NaRb<sub>4</sub>H<sub>5</sub> (space group #166) | r2SCAN | minimum sodium–hydrogen bond distance d<sub>min</sub> 2.68 angstrom | minimum rubidium–hydrogen bond distance d<sub>min</sub> 2.94 angstrom
C11H8Cl4N3ORe (space group P-1) | r²SCAN+rVV10 | minimum rhenium–chlorine bond distance d<sub>min</sub> 2.32 angstrom